Computed values

Formula & Space group & Functional & Remark & Result \\
\hline
wurtzite ZnTe & P63mc & DFT-LDA & - & conventional cell volume (Z = 2) 111.4 Å³ \\
bcc Au & - & DFT (r2SCAN) & - & unit cell volume 35.31 Å³; number of atoms in the cell 2 \\
MgB2C2 & Cmce & DFT (r2SCAN) & - & cell volume 760.8 Å³; number of formula units Z 16 \\
CaReBr5Cl & P1, No. 1 & r2SCAN+rVV10 & not the ground state & volume of the unit cell (8 atoms) 242.3 Å³ \\